In4AlN5 (space group R3m) by optB88-vdW => conventional cell volume (hexagonal axes, 30 atoms) 457.0 Å³
beta-VTeO<sub>4</sub> by r2SCANh => conventional cell volume 323.5 Å³, number of atoms in the cell 24
rhombohedral Br2 Si1 Y2 (space group No. 166) by LDA => cell volume V (hexagonal axes, Z = 3) 394.9 Å³, volume per atom 26.33 Å³
orthorhombic Cu2 Pb1 Te3 (space group No. 44) by HSE => volume of the unit cell (Z = 2) 358.4 Å³
hexagonal Ge2 Nb3 Si1 V3 (space group No. 189) by SevenNet-0 (machine-learned potential) => volume of the conventional unit cell (9 atoms) 137.2 Å³
orthorhombic Nb2 Ti6 V1 Zn3 (space group No. 65) by GGA-PBEsol => unit cell volume 374.1 Å³, number of formula units Z 2
tetragonal Au2 Cd1 Si1 Te4 (space group No. 82) by r2SCAN+rVV10 => unit cell volume 485.1 Å³, number of atoms in the cell 16, volume per atom 30.32 Å³
La3Au3Sb4 (space group I-43d) by r²SCAN => unit cell volume (Z = 4) 1065 Å³
2H-barium manganite (space group No. 194) by GGA-PBE (remark: not the ground state) => volume of the unit cell 141.1 Å³, number of formula units Z 2
orthorhombic Au1 Ge2 Pd1 Sr1 (space group No. 22) by PET-OMat-S (machine-learned potential) => cell volume 424.9 Å³, number of atoms in the cell 20
Ba3Sn2O7 (space group I4/mmm) by optB88-vdW => conventional cell volume 377.4 Å³, number of formula units Z 2
tetragonal Sn1 U1 (space group No. 141) by HSE (remark: doubtful: it relaxed to a cell whose proportions differ from the given one's by over 8%) => cell volume V (Z = 4) 225.6 Å³